DFT results

| Formula | Symmetry | Method | BSE absorption cross-section at the first F K-edge peak [Mb] |
|---|---|---|---|
| NOF₃ (nitrogen oxide trifluoride) | P-3m1 | the Bethe-Salpeter equation for an X-ray absorption spectrum (on r²SCAN's bands) | 4.559 |